Calculated properties

| crystal | symmetry | functional | remark | result |
|---|---|---|---|---|
| amorphous Ge26Se7Te67 | - | r2SCAN+rVV10 | a learned potential made the glass; this method failed its lab check; its conductivities tend to be low | κAF(600 K) 0.128 W/mK |
| triclinic V4O5F7 | P1, #1 | r2SCAN+U | - | theoretical band gap 1.11 eV |
| tetragonal MnPt12Zn3 | P4/mmm, #123 | r2SCAN meta-GGA | - | theoretical band gap 0.00 eV |
| cubic TaMnFeAl | F-43m, #216 | r2SCAN meta-GGA | - | abs(m_spin) on Ta (SOC) 0.56 Bohr magnetons; abs(m_spin) on Mn (SOC) 3.31 Bohr magnetons; abs(m_spin) on Fe (SOC) 2.53 Bohr magnetons; net spin moment μS from a spin-orbit calculation 4.89 μB per formula unit |